MACE-MPA-0 (machine-learned potential) predicts that GaAlBN3 in P3m1 has a cell volume V (Z = 2) of 112.7 Å³.